With HSE06 with spin–orbit coupling, we obtain for ordered ZnGeAs0.5P1.5 in #5 an intrinsic σ/τ along the most conductive axis at 900 K of 0.00021 ×10¹⁸ per Ω m s, an undoped σ/τ along the second-best conducting axis at 900 K of 0.00019 ×10¹⁸ per Ω m s and a σ_3/τ (undoped, 900 K) of 0.00019 ×10¹⁸ per Ω m s. With r²SCAN, we obtain for ZrAu3 intermetallic in #59 an Im ε_inter at ħω = 3 eV of 11 and an Im ε_inter at ħω = 5 eV of 13.